DFT results

SrAu2O2 (I41/amd) / r²SCAN / nearest neighbours (Au–O) 2.04 Å / nearest neighbours (Sr–O) 2.44 Å
Y3La4SrSe8 (R-3m) / r2SCAN+rVV10 / nearest neighbours (Y–Se) 2.90 Å / nearest neighbours (Sr–Se) 2.97 Å / nearest neighbours (La–Se) 2.99 Å
PdZnCsF6 (Imma) / r²SCAN / nearest neighbours (Zn–F) 1.93 Å / nearest neighbours (Pd–F) 1.96 Å / nearest neighbours (Cs–F) 3.08 Å
C10H4Cl5NO2S (P-1) / r2SCAN+rVV10 / nearest neighbours (C–H) 1.08 Å / nearest neighbours (O–N) 1.23 Å / nearest neighbours (C–C) 1.34 Å / nearest neighbours (C–Cl) 1.70 Å / nearest neighbours (C–S) 1.73 Å
Al4PtSc5 (P4/mmm) / r²SCAN / nearest neighbours (Sc–Pt) 2.84 Å / nearest neighbours (Sc–Al) 2.92 Å
V2TaSe6 (C2/m) / r2SCAN+rVV10 / nearest neighbours (V–Se) 2.43 Å / nearest neighbours (Ta–Se) 2.56 Å
MnFrHP3O10 (C2) / r2SCAN+U / nearest neighbours (H–O) 1.20 Å / nearest neighbours (P–O) 1.49 Å / nearest neighbours (Mn–O) 1.92 Å / nearest neighbours (Fr–O) 3.17 Å
IrCaAs (Cmcm) / r²SCAN / nearest neighbours (Ir–As) 2.57 Å / nearest neighbours (Ca–As) 2.99 Å